We ran r2SCAN+rVV10 on a-Hf25Si13.5O30.8N30.8 (remark: a learned potential made the glass) and found that its material density is 7.74 g/cc.